DFT results

Calculations on mobile electrons in NaCl-type barium sulfide with HSE06+SOC yield a Seebeck coefficient at 900 K (doping 1e+18 per cm³) of -643 μV/K, a Seebeck coefficient at 900 K (doping 1e+19 per cm³) of -445 μV/K, a Seebeck coefficient at 900 K (doping 1e+20 per cm³) of -252 μV/K and a Seebeck coefficient at 900 K (doping 1e+21 per cm³) of -92 μV/K.
Calculations on valence-band holes in MgCaSrAs2 (Cmc21) with HSE06+SOC yield a Seebeck coefficient at 900 K (doping 1e+18 per cm³) of 573 μV/K, a Seebeck coefficient at 900 K (doping 1e+19 per cm³) of 377 μV/K, a Seebeck coefficient at 900 K (doping 1e+20 per cm³) of 199 μV/K and a Seebeck coefficient at 900 K (doping 1e+21 per cm³) of 88 μV/K.